According to r2SCAN, trigonal potassium gadolinium niobium oxide K3GdNb2O8 [P-3m1] has a unit cell volume (14 atoms) of 249.5 Å³.
According to rigid-ion Morse (force field), tetragonal Ba2SiO4 [I4/mmm] has a conventional cell volume of 199.4 Å³ and a number of atoms in the cell of 14.
At the r2SCAN level, orthorhombic hafnium zirconium osmium boride HfZr8Os3B12 [Pmm2] shows a volume of the unit cell (Z = 1) of 289.9 Å³.
According to r2SCAN, tetragonal calcium silver aluminum sulfide CaAg2AlS4 [I-42m] has a unit-cell volume (16 atoms) of 333.6 Å³ and a volume per atom of 20.85 Å³.